mercury beryllium telluride (HgBeTe2) [P4_2/m] | r2SCAN+rVV10 | density ρ: 5.98 g/cm^3 | energy above the convex hull of competing phases: 118 meV per atom | cohesive energy Ec: 2.60 eV per atom
Ba-Sr-Pd-Au compound Ba2Sr6PdAu [Fm-3m] | r²SCAN | bare conduction-electron plasma energy Ep: 2.37 eV | energy of the lowest-lying plasmon: 4.27 eV | transparency bandwidth above the plasmon resonance: 0.00 eV | Q_LSP (−ε′/ε″) at 633 nm: 0.63 | solar absorptance of an opaque sample: 41 % | luminous transmittance of a 10 nm thick film: 50 %
ordered Cu4Se0.5S2.5 [F-43m] | r²SCAN | reflectance dip wavelength: 660 nm | dip reflectivity R_dip: 4 %
Y-Mg-Au-In compound YMg2Au4In [R-3m] | r²SCAN | interband ε2 averaged over 800–2500 nm: 45
magnesium gallium germanide (MgGa2Ge) [P4/mmm] | r²SCAN | number of electrons in occupied 4p states per Ge atom: 2.9 | mean energy of the filled germanium 4p states measured from the Fermi level: -3.39 eV
calcium bismuth tantalum oxide (Ca2BiTaO6) [C2/m] | LDA | theoretical minimum direct band gap: 2.401 eV
AgPb(CO3)2 [C2/c] | r²SCAN | formation energy per atom: -1.18 eV per atom
Al0.625In0.375Sb/AlSb heterojunction (substrate: Al0.625In0.375Sb(110)) | HSE06 + spin-orbit coupling | CBM of AlSb relative to Al0.625In0.375Sb: 0.020 eV | VBM of Al0.625In0.375Sb relative to AlSb: 0.115 eV | theoretical band gap Eg of Al0.625In0.375Sb: 1.226 eV | theoretical band gap Eg of AlSb: 1.360 eV
A15 V3Ir [Pm-3n], +2.4% biaxial strain in the (111) plane | GGA-PBEsol | electronic density of states near the Fermi level (within about 0.2 eV): 0.688 states/eV per atom | elastic strain energy: 19.00 meV per atom | average in-plane normal stress (+ tensile, − compressive): 9.304 GPa
hcp zinc metal [P6_3/mmc] | optB88-vdW | C66: 62.3 GPa; vs expt.: C66 = 63 GPa (single crystal)
Ba2MgAg [Cmcm] | r²SCAN | Mg quadrupolar coupling magnitude: 2.59 MHz | highest ν_NQR(Mg): 0.734 MHz | electric field gradient (EFG) Vzz at silver nuclei: -5.34 ×10²¹ V/m² | (Vxx − Vyy)/Vzz at the Ag site: 0.09
MnPd3In2 [P4/mmm] | r²SCAN | formation energy per atom: -0.54 eV per atom
yttrium scandium hafnium nitride (YScHf2N4) [Imma] | r²SCAN | mean Bader charge on yttrium atoms: 1.81 e | mean Bader charge on scandium atoms: 1.75 e | mean Bader charge on hafnium atoms: 2.17 e | mean Bader charge on nitrogen atoms: -1.98 e
Li-La-Pb compound Li2La3Pb4 [C2/m] | r²SCAN | total DOS at the Fermi energy calculated with SOC: 0.46 per eV per atom
C16H16O14U [P-1] | r2SCAN+rVV10 shifted to the HSE06 gap | n (λ = 589 nm, E at 57° to a): 1.60 | n (λ = 589 nm, E at 46° to c): 1.91 | index of refraction at 589 nm along a principal axis tilted 43° from b: 2.10
ordered Mg3As1.5P0.5 [P4_2/nmc] | r2SCAN's bands fitted to HSE06's (with spin-orbit coupling) | HSE06+SOC band gap of the bands used: 1.83 eV
C12H17N4O6P [Pmn2_1] | r2SCAN+rVV10 shifted to the HSE06 gap | refractive index along the a axis at 589 nm: 1.74 | refractive index nb at 589 nm: 1.70 | n (E ∥ c, λ = 589 nm): 1.82
Mn-Pt-Ni compound MnPtNi4 [Cmmm], -1.5% strain applied along the [100] axis | r2SCAN+rVV10 | electronic density of states near the Fermi level (within about 0.2 eV): 0.716 states/eV per atom | spin polarization near the Fermi level: -49.83 % | maximum atom-resolved spin moment: 3.777 μB
C5H6O4 [P-1] | r2SCAN+rVV10 shifted to the HSE06 gap | static refractive index n(0): 1.66 | high-frequency relative permittivity: 2.76 | real part of the complex refractive index at 589 nm: 1.69 | Δn(λ → ∞): 0.284 | birefringence Δn at 589 nm: 0.324 | Abbe number: 31
BaCdAs2O7 [P-1], at 300 K | r²SCAN | κL ∥ a (within one 100 nm grain): 1.3 W/(m·K) | lattice thermal conductivity κL of an individual 100 nm crystallite along the b axis: 0.90 W/(m·K) | c-axis lattice thermal conductivity of a single 100 nm grain: 0.92 W/(m·K)
Bi2MgS4 [C2/m] | r2SCAN + spin-orbit coupling | intrinsic carrier concentration at 900 K: 3.8e+16 cm^-3
scheelite-type barium tungsten oxide [I4_1/a], -3% (001) biaxial strain, out-of-plane dimension fixed | r²SCAN | static εr: 8.9; vs expt.: unstrained BaWO4 (I41/a): static permittivity = 8.2 (ceramic, microwave frequency, sintered)
RbFeCl3 [Pm-3m], +0.75% uniaxial strain along [001] | GGA-PBEsol | density ρ: 3.580 g/cm^3 | average distance from each atom to its closest neighbor: 2.628 Å | shortest center-to-vertex distance in the Rb coordination polyhedron: 3.426 Å | longest Rb bond length in the first coordination shell: 3.443 Å | avg. transverse strain εT: -0.215 %
In(TeO3)Br [P21/c] | r2SCAN+rVV10 | electric field gradient (EFG) Vzz at indium nuclei: -8.50 ×10²¹ V/m² | (Vxx − Vyy)/Vzz at the In site: 0.99 | In quadrupolar coupling magnitude: 159 MHz | highest ν_NQR(In): 24.2 MHz | electric field gradient (EFG) Vzz at tellurium nuclei: -47.9 ×10²¹ V/m² | (Vxx − Vyy)/Vzz at the Te site: 0.03
zinc-blende ZnSe [F-43m] | r²SCAN | theoretical band gap Eg: 1.87 eV; vs expt.: band gap = 2.7 eV (p-type)
C4H8Cl3MnN [Cmc2_1] | r2SCAN+rVV10 | number of electrons in occupied 2p states per C atom: 2.9 | band center ε_2p − E_VBM of occupied C states: -5.43 eV | number of electrons in occupied 3p states per Cl atom: 5.7 | band center ε_3p − E_VBM of occupied Cl states: -2.65 eV
Mn-Ga-Al compound MnGaAl [Amm2] | r2SCAN+DMFT at 600 K with a fixed double counting | relative change in resistivity for a tenfold reduction in the assumed scattering rate: 28 % | paramagnetic DMFT electronic thermal conductivity at 600 K: 11.3 W/(m·K)
Cu-Au-Ag-In compound CuAuAgIn [I-4m2] | HISS (remark: without LO-TO splitting) | highest-frequency Γ mode without LO–TO splitting: 157 cm-1
SrHg2InBi [C2/m], -1% biaxial strain in the (010) plane | LAK (remark: doubtful) | electronic density of states near the Fermi level (within about 0.2 eV): 0.168 states/eV per atom
SrGeN2 [I-42d] | r²SCAN | electron effective mass in the ab plane: 0.32 m0 | c-axis electron effective mass: 0.29 m0
T′-praseodymium cuprate [I4/mmm], at 300 kelvin | r²SCAN | κL ∥ a (within one 100 nm grain): 6.5 W/(m·K) | lattice thermal conductivity κL of an individual 100 nm crystallite along the b axis: 6.5 W/(m·K) | c-axis lattice thermal conductivity of a single 100 nm grain: 3.1 W/(m·K)
CsK3Si2As4 [Pmma] | r2SCAN+rVV10 | total magnetic moment per atom: 0.00 μB per atom